DFT results

Formula	Symmetry	Theory	Result
monoclinic PtGeS₃	No. 12	r²SCAN+rVV10 shifted to the HSE06 gap	589 nm refractive index along an indicatrix axis inclined at 6° to a 2.77; refractive index at 589 nm approximately along c* 2.99; index of refraction along b at a wavelength of 589 nm 3.06
Ta4NbW4	I4/mmm	DFT (r2SCAN)	ε_2^inter(0.5 eV) 83; ε_2^inter(0.75 eV) 30; ε_2^inter(1 eV) 23; ε_2^inter(1.25 eV) 21; ε_2^inter(1.5 eV) 19; ε_2^inter(2 eV) 19
tetragonal CsAuS₂	No. 127	r²SCAN+rVV10	effective mass of holes in the a–b plane 1.3 m_0; hole effective mass along c 1.1 m_0
monoclinic AgCo₂Cu₂Al₅	No. 12	DFT (r2SCAN)	mean density of states in a window of roughly ±0.2 eV centred on E_F 0.436 states/eV per atom